Simulation summary

| Formula | Symmetry | Case | Theory | Remark | Result |
|---|---|---|---|---|---|
| C12H15N3O7S | P2_1 | - | r²SCAN+rVV10 | - | carbon 2p occupation number per atom 2.6; band center ε_2p − E_VBM of occupied C states -5.51 eV; hydrogen 1s occupation number per atom 0.5; band center ε_1s − E_VBM of occupied H states -7.26 eV; oxygen 2p occupation number per atom 4.7; band center ε_2p − E_VBM of occupied O states -4.57 eV |
| AcPuO5 | Immm | - | r2SCAN | - | hull distance 41 meV per atom; atomisation energy per atom 5.89 eV atom⁻¹; density ρ 7.32 g cm⁻³; E_form (SOC) -2.978 eV atom⁻¹ |
| half-Heusler MgCuSb | F-43m | - | LDA | - | density of electronic states g(E) within roughly 0.4 eV on either side of the Fermi level 0.152 states/eV per atom |
| Zr5Si2Bi2 | Cmce | - | r2SCAN | - | bulk resistivity times mean free path along the axis where the product is largest 45.6 ×10⁻¹⁶ Ω m² |
| Hf4SnSe5Te5 | P3m1 | - | PET-MAD-S 1.6 (machine-learned potential) | doubtful: it includes the strain energy of another functional's geometry | formation energy -1.06 eV atom⁻¹ |
| CaZr(AsO4)2 | I-4m2 | - | HSE06 | - | calculated E_gap 5.82 eV |
| Mn5Se8 | F-43m | - | r2SCAN | - | magnetic moment 1.46 Bohr magnetons per atom |
| Y6Pt13Al4 | Im-3m | - | r2SCAN | - | calculated band gap in the presence of spin-orbit coupling 0.00 eV |
| Ti2SiTe6 | P-31m | - | r²SCAN+rVV10 | - | V/N 27.8 Å³/atom |
| C8H11BF4N6O2 | P-1 | - | r²SCAN+rVV10 | - | V/N 8.9 Å³/atom |
| non-crystalline Se0.49Te0.35Ge0.16 | - | - | r2SCAN | a learned potential made the glass | low-frequency dielectric constant 14.055 |
| SrRu2Ga2C | P4/mmm | - | r2SCAN | - | density ρ 7.56 g cm⁻³; energy relative to the most stable decomposition products -23 meV per atom; atomisation energy per atom 4.97 eV atom⁻¹; total DOS at the Fermi energy 0.23 per eV per atom |
| SrNi(SO4)2 | R-3 | 600 K | r²SCAN+U | - | cubic force at classical thermal amplitudes (% of harmonic) 18; percentage contribution of four-phonon processes to the scattering of heat-carrying phonons 24; wave-like tunneling share of κ_L in percent 32 |
| MoO3 | Amm2 | gap: G0W0 | the Bethe-Salpeter equation (on r²SCAN's bands) | - | S_1 exciton binding energy (BSE) 0.514 eV; energy offset ΔE of the lowest optically bright exciton from the lowest singlet state 0.000 meV; energy spacing from the lowest singlet exciton (S_1) to the first nondark one 0.000 meV; total oscillator strength per unit volume of the lowest-energy bright exciton 2.02 per nm³; oscillator strength of the first bright exciton along its strongest polarization direction 6.1 per nm³; exciton singlet–triplet splitting 373.6 meV |
| Ti2Zn2NiCuAl2 | P-4m2 | - | HSE06 | - | density of electronic states g(E) within roughly 0.2 eV on either side of the Fermi level 0.370 states/eV per atom |
| BaIrGe2 | Cmcm | - | r2SCAN | - | elastic tensor component C44 25.7 GPa; elastic tensor component C55 62.1 GPa; elastic tensor component C66 3.8 GPa |